Calculated properties

Task: estimate the DFT-r2SCAN result for KNaGeF6 [P312].
Answer: ΔH_f -2.95 eV per atom

Task: estimate the DFT-r2SCAN result for La3Pd4Zn4 [Immm].
Answer: calculated band gap E_g 0.00 eV

Q: What does DD-r2SCANH with spin-orbit coupling give for Be2PI [Pna21]?
A: The bandgap difference (lowest direct − fundamental, DD-r2SCANH) is 0.00 eV.

Q: What does PW91 give for CaPt5 [P6/mmm]?
A: The average DOS within approximately ±0.2 eV of the Fermi level is 0.637 states/eV per atom.

Task: estimate the HSE06@PBE result for the (010) face of Ge5Si [Imm2] (d_slab = 12.0 Å, hydrogen termination).
Answer: surface IP 4.70 eV

Q: What does RPBE give for Y2MnIrPb2 [P-4m2] (on the lattice of Y2MnCoPb2)?
A: The magnetic moment is 0.67 μB/atom.

Q: What does DFT-PBE give for NaBF4 [F-43m]?
A: The density ρ is 1.86 g/cm3 and the E_coh is 4.78 eV per atom.
When NaBF4 (ferruccite, Cmcm) is measured, the density is 2.496 g/cm³.

Task: estimate the DFT-r2SCAN result for Zr8B3 [I4/mmm].
Answer: density ρ 5.80 g/cm3, decomposition energy (negative if stable) 237 meV/atom, E_coh 6.02 eV per atom and density of states at the Fermi level 0.86 per eV per atom

Task: estimate the DFT-PBE result for BiSbO3 [Imma].
Answer: density ρ 6.58 g/cm3, decomposition energy (negative if stable) 24 meV/atom and E_coh 4.13 eV per atom

Q: What does r2SCAN+rVV10 give for K3CrTe2 [Ibam]?
A: The ΔH_f is -0.84 eV per atom.

Task: estimate the PET-OMAD-S (machine-learned potential) result for defect chalcopyrite CdIn2Se4 [I-4].
Answer: ΔH_f -0.54 eV per atom

Q: What does DFT-PBEsol give for RuAl2 [I4/mmm]?
A: The cell volume per atom is 13.7 A^3/atom.

Task: estimate the r2SCAN+U result for Sr3Cr4O7 [Cmmm].
Answer: calculated band gap E_g 1.30 eV

Task: estimate the DFT-HSE06 result for Cs3RbTe6 [Pm].
Answer: calculated min. direct gap 1.65 eV

Q: What does GW (G0W0 from PBE) give for SiGe [Pmma] (-1.5% biaxial strain in the (001) plane, other dimensions held)?
A: The calculated E_g (direct) is 1.078 eV.

Q: What does MS2 give for Hf3Al3C5 [P63/mmc] (+1% isotropic strain within the (0001) plane)?
A: The calculated band gap E_g is 0.00 eV.

Task: estimate the DFT-r2SCAN result for Mg2TlGa [Fm-3m].
Answer: cell volume per atom 21.3 A^3/atom

Q: What does DFT-PBEsol give for ordered Nb0.5Ta0.5W [P4/mmm]?
A: The single-crystal elastic constant C13 is 191.9 GPa, the single-crystal elastic constant C33 is 400.2 GPa, the single-crystal elastic constant C44 is 72.17 GPa, the ν_VRH is 0.355, the polycrystalline longitudinal elastic wave velocity v_l is 4.788 km s⁻¹ and the shear sound speed (polycrystalline) is 2.272 km s⁻¹.

Task: estimate the DFT-r2SCAN result for YCoGa3Ge [I4mm].
Answer: density ρ 6.90 g/cm3, E_coh 4.02 eV per atom and density of states at the Fermi level 0.25 per eV per atom

Task: estimate the DFT-r2SCAN result for LuMoF6 [P4/m].
Answer: cell volume per atom 18.0 A^3/atom

Q: What does DFT-r2SCAN give for GaPO4 [Imma]?
A: The density ρ is 3.90 g/cm3, the decomposition energy (negative if stable) is 45 meV/atom and the E_coh is 5.20 eV per atom.
When GaPO4 (trigonal, P3121) is measured, the density is 3.567 g/cm³.

Q: What does DFT-r2SCAN give for KAgPdF6 [F-43m]?
A: The calculated band gap E_g is 2.14 eV.

Q: What does G0W0 from HSE06 give for Rb2Ba2O3 [C2/m]?
A: The lowest direct HSE06+G0W0 bandgap is 3.32 eV and the difference between the lowest direct and fundamental band gaps (E_dir − E_g) from G₀W₀ on top of HSE06 is 0.42 eV.

Task: estimate the DFT-PBEsol result for cubic ReO3 [Pm-3m].
Answer: cell length a 3.747 Å, density ρ 7.392 g/cm3, average nearest-neighbor distance ⟨d_NN⟩ 1.874 Å, min. Re–1NN distance 1.874 Å and longest Re bond length in the first coordination shell 1.874 Å
Measurements on ReO3 (Pm-3m) find a = 3.75 Å (cubic) and a density of 7.4 g/cm³.

Task: estimate the r2SCAN, from the optical spectrum result for CaNiAs [P-6m2].
Answer: intraband plasma frequency 4.68 eV

Q: What does rev-vdW-DF2 give for a sheet of SnGeBi4Te8 [C2/m] (1 layer)?
A: The cleavage energy is 0.33 J/m^2.

Task: estimate the DFT-PBE result for LiHgSBr [Pmma].
Answer: density ρ 4.88 g/cm3 and E_coh 2.41 eV per atom

Task: estimate the rev-vdW-DF2 result for a nanosheet of 1T-GeI2 (4 ML).
Answer: cleavage energy 0.22 J/m^2

Q: What does PET-OMAD-S+D3(BJ) (machine-learned potential) give for a nanosheet of SnBeS2 [Cm] (2 ML)?
A: The cleavage energy is 0.68 J/m^2.

Q: What does DFT-PBE give for Ba2SrTi3O9 [P3m1] (+0.75% isotropic strain within the (001) plane) (remark: doubtful: the cells may differ in a second way, such as a distortion that only some of them made, so their differences needn't come from the stated change)?
A: The unit cell dimension c is 6.954 Å, the density ρ is 5.411 g/cm3, the average nearest-neighbor distance ⟨d_NN⟩ is 2.048 Å, the min. Sr–1NN distance is 2.683 Å, the longest Sr bond length in the first coordination shell is 3.079 Å and the (001) out-of-plane strain is -0.839 %.

Task: estimate the r2SCAN+rVV10 result for WMo2VSe8 [P-6m2] (+1.5% isotropic strain within the (0001) plane).
Answer: average DOS within approximately ±0.4 eV of the Fermi level 0.120 states/eV per atom, spin polarization near the Fermi level -13.96 % and maximum site-projected spin moment 1.110 μB

Q: What does DFT (LDA) give for ordered SnS0.25Se0.75 [Pm]?
A: The m_h* (harmonic average over directions) is 0.467 m0.